HBO2 (Pca2_1, no. 29) by r2SCAN+rVV10 → computed band gap E_g 8.05 eV